DFT results

MACE-MPA-0 (machine-learned potential) predicts that PbCrF₆ [Fm3̄m] has a unit-cell volume (Z = 4) of 663.6 Å³.